Calculated properties

marcasite-type NiSb<sub>2</sub>
functional: r2SCAN meta-GGA
V<sub>zz</sub>(Ni): 0.58 ×10²¹ V/m²
quadrupole asymmetry parameter for nickel: 0.47
absolute value of eQV_zz/h at the nickel nucleus: 2.26 MHz
max. NQR freq. (Ni): 1.17 MHz
V<sub>zz</sub>(Sb): 11.0 ×10²¹ V/m²
quadrupole asymmetry parameter for antimony: 0.05

CdInSbSe (space group R3m)
functional: HSE06 + spin-orbit coupling
intrinsic carrier concentration n<sub>i</sub> at T = 300 K: 2.7e+16 cm^-3
intrinsic carrier concentration n<sub>i</sub> at T = 600 K: 6.1e+17 cm^-3
intrinsic carrier concentration n<sub>i</sub> at T = 900 K: 2.5e+18 cm^-3

CaAgF3 (space group Pnma)
functional: r2SCAN meta-GGA
per-atom electron population of the occupied Ag(4d) states: 10
mean energy of the filled silver 4d states measured from the valence band edge: -0.72 eV
per-atom electron population of the occupied F(2p) states: 5.8
mean energy of the filled fluorine 2p states measured from the valence band edge: -3.36 eV

YRh<sub>4</sub>Ge<sub>2</sub> (space group Pnma)
functional: DFT (PBEsol)
total e–ph coupling constant: 0.27
share of the total EPC constant due to the three lowest-frequency phonon branches: 13 %
critical temperature for superconductivity: 0.00 K
anisotropic T<sub>c</sub>: 0.00 K
electronic specific heat coefficient γ including electron-phonon enhancement: 8.2 mJ/(K² mol of formula units)
Fermi-level density of states g(E<sub>F</sub>) summed over spin: 0.39 per eV per atom

Ta<sub>6</sub>MoW<sub>4</sub>Ru (space group Imm2)
functional: r2SCAN meta-GGA
crystallographic density D<sub>x</sub>: 16.85 g/cm3
average nearest-neighbor distance: 2.775 angstrom
lattice parameter along the a axis: 4.545 angstrom
cell parameter along the b axis: 6.429 angstrom
unit-cell parameter c: 13.61 angstrom
average nearest-neighbor distance at the 8-coordinate Ru site: 2.778 angstrom

BaPtH6 (space group R-3m)
functional: r2SCAN meta-GGA
per-atom electron population of the occupied Ba(5p) states: 6.0
mean energy of the filled barium 5p states measured from the valence band edge: -11.18 eV
per-atom electron population of the occupied Pt(5d) states: 8.8
mean energy of the filled platinum 5d states measured from the valence band edge: -2.52 eV
per-atom electron population of the occupied H(1s) states: 1.3
mean energy of the filled hydrogen 1s states measured from the valence band edge: -2.20 eV

Fe2Ni5Pt4 (space group C2/m)
functional: r2SCAN meta-GGA
incompressibility: 222 GPa

CaIn<sub>4</sub>SnSe<sub>8</sub> (space group R3m)
functional: r²SCAN+rVV10
real dielectric function ε<sub>1</sub>(633 nm): 8.9
imaginary part of the dielectric function at 633 nm: 2.6

perovskite SrBiO<sub>3</sub>
functional: GW (G₀W₀@r²SCAN)
calculated energy band gap: 1.30 eV

MoNi<sub>9</sub>In<sub>2</sub> (space group P4/mmm)
functional: r2SCAN meta-GGA
spectral width of the hyperbolic regime: 0.00 eV
mean ε2 over 800–2500 nm (interband only, no Drude term): 69

CuGa<sub>12</sub>Al<sub>6</sub> (space group R-3)
functional: r2SCAN meta-GGA
cell volume per atom: 18.1 Å3/atom

LiFe2I2Br6 (space group P-1)
functional: r²SCAN+U+rVV10
m*<sub>DOS</sub> (electrons): 4.4 m₀
effective conduction band density of states (300 K): 2.3e+20 cm^-3
energy of the next same-spin conduction band above the lowest conduction band: 0.93 eV
hole effective mass m<sub>h</sub>*: 4.0 m₀
density of states effective mass of holes: 4.6 m₀
effective density of states in the valence band at 300 K: 2.4e+20 cm^-3

BiAlS<sub>3</sub> (space group P2<sub>1</sub>/c)
functional: r²SCAN+rVV10
per-atom electron population of the occupied Bi(6s) states: 1.9
mean energy of the filled bismuth 6s states measured from the valence band edge: -9.85 eV
per-atom electron population of the occupied Bi(6p) states: 2.2
per-atom electron population of the occupied Al(3p) states: 1.7
per-atom electron population of the occupied S(3p) states: 4.7
mean energy of the filled sulfur 3p states measured from the valence band edge: -2.23 eV

C<sub>20</sub>H<sub>17</sub>N<sub>3</sub>O<sub>3</sub> (space group P1)
functional: r²SCAN+rVV10
G-modulus: 4.3 GPa
Young's modulus of elasticity: 11.6 GPa
Poisson ratio (ν): 0.36
crystallographic density D<sub>x</sub>: 1.43 g/cm3
bulk modulus B: 11.9 GPa
A^U: 3.2

KRuO3 (space group P63/mmc)
functional: r2SCAN meta-GGA
formation energy per atom: -1.42 eV per atom

NpMoC<sub>2</sub> (space group Pnma), Np-237 Mossbauer data
functional: r2SCAN meta-GGA
Np isomer shift relative to NpAl<sub>2</sub>: -12 mm/s